With GGA-PBEsol, we obtain for Ru3Al (Immm) a cell volume V (Z = 2) of 106.7 Å³.
Calculations on tetragonal Cd3CaGe4P8 (P-4) with r²SCAN yield a cell volume V (16 atoms) of 371.4 Å³ and a volume per atom of 23.21 Å³.
With r2SCAN+rVV10, we obtain for monoclinic tantalum triselenide (TaSe3) (P2_1/m) a cell volume V of 721.9 Å³ and a number of atoms in the cell of 32.
With LDA, we obtain for rhombohedral Ga3In2P2Sb3 (R3m) a conventional cell volume (hexagonal axes) of 798.9 Å³, a number of atoms in the cell of 30 and a volume per atom of 26.63 Å³.
Calculations on triclinic Ga3AlPAs2Sb (P1) with HSE06 yield a conventional cell volume of 188.9 Å³ and a number of atoms in the cell of 8.
Calculations on hexagonal GaMg14Y (P-6m2) with r²SCAN yield a volume of the unit cell of 365.9 Å³, a number of formula units Z of 1 and a volume per atom of 22.87 Å³.
Calculations on orthorhombic BiZnBr (Cmcm) with r2SCAN+D3(BJ)-ATM yield a volume of the unit cell of 376.1 Å³, a number of formula units Z of 4 and a volume per atom of 31.34 Å³.
With MACE-MPA-0 (a learned potential that was trained on PBE), at its own relaxed structure and not DFT's, we obtain for H3PO4 (P21/c) a cell volume (32 atoms) of 363.2 Å³ and a volume per atom of 11.35 Å³.